{"formula": "KY₂CuSe₄", "sg": "Cmcm", "xc": "r²SCAN+rVV10", "volume of the unit cell (Z = 4) [Å³]": 806.1}
{"formula": "Mn₂O₃ (manganese sesquioxide)", "sg": "C2/c", "xc": "r²SCAN+U", "volume of the unit cell [Å³]": 206.2, "number of formula units Z": 4, "volume per atom [Å³]": 10.31}
{"formula": "CaTi₂O₅", "sg": "Pmmn", "xc": "DFT-HSE06", "volume of the unit cell (Z = 2) [Å³]": 208.2, "volume per atom [Å³]": 13.01}
{"formula": "Cs₄HfZrI₁₂", "sg": "R-3m", "xc": "PET-OMat-S+D3(BJ) (machine-learned potential)", "volume of the unit cell (hexagonal axes) [Å³]": 2351, "number of formula units Z": 3}